First-principles data

formula & space group & theory & formation energy [eV/atom] \\
\hline
ordered Ba$_{0.2}$Sr$_{0.8}$S & R$\bar{3}$m, no. 166 & r2SCANh & -2.5 \\
Rb$_2$CrO$_3$ & C2/c, no. 15 & HSE & -1.8 \\
chalcopyrite AuInTe$_2$ & - & r2SCAN+rVV10 & -0.2 \\
SrSnN$_2$ & R$\bar{3}$m, no. 166 & PBE0 & -0.2 \\